Simulation summary

Task: estimate the r2SCAN with HSE06 band edges result for an In vacancy in tetragonal Cu2InAlS4 in #82 (remark: further charges may be stable).
Answer: unpaired electrons (charge -1) 2, unpaired electrons (charge -2) 1 and unpaired electrons (charge -3) 0.00